Computed values

Q: What does HSE06 give for IrCu₂Li₂O₆ (space group C2/m)?
A: The calculated bandgap energy is 1.6 eV.

Task: estimate the HISS result for Zr₃S₂Se₄ (space group P-3m1) (-2% equibiaxial strain in (0001)).
Answer: calculated bandgap energy 0.9 eV

Task: estimate the PBEsol result for ScGaIn₄N₆ (space group Pmm2).
Answer: calculated bandgap energy 0.5 eV

Task: estimate the r2SCAN result for Co₂CsP₂ (space group I4/mmm).
Answer: calculated bandgap energy 0.0 eV

Q: What does HISS+SOC give for NiSrSeO₆ (space group P312)?
A: The calculated bandgap energy is 4.1 eV.

Task: estimate the r2SCAN result for malayaite (SnCaSiO₅).
Answer: calculated bandgap energy 4.2 eV

Q: What does WC give for Au₄Sc (space group I4/m) (+1.6% axial strain in the [110] direction)?
A: The calculated bandgap energy is 0.0 eV.

Q: What does HSE06 give for PuCe₂Na₃Te₆ (space group C2/m)?
A: The calculated bandgap energy is 1.7 eV.

Task: estimate the HSE03 result for CdSnGe2As4 (space group I-4).
Answer: calculated bandgap energy 0.0 eV

Q: What does evGW@r2SCAN give for Ga₃InSe₄Te₂ (space group Cm)?
A: The calculated bandgap energy is 1.9 eV.

Task: estimate the B3LYP result for beta-sodium borohydride (space group P4₂/nmc).
Answer: calculated bandgap energy 8.2 eV

Task: estimate the HSE06 result for C₈H₈Br₂O (space group P2₁).
Answer: calculated bandgap energy 4.6 eV

Q: What does r2SCANh give for BaSc2(SO3)4 (space group P-1)?
A: The calculated bandgap energy is 4.9 eV.

Task: estimate the HSE06 result for C₂₀H₁₅N₂OP (space group P-1).
Answer: calculated bandgap energy 3.8 eV

Q: What does HSE06 give for NbCrCa₂O₆ (space group Fm-3m)?
A: The calculated bandgap energy is 3.1 eV.

Q: What does G0W0 with spin-orbit coupling give for Zn2TeI3 (space group P21/c)?
A: The calculated bandgap energy is 3.3 eV.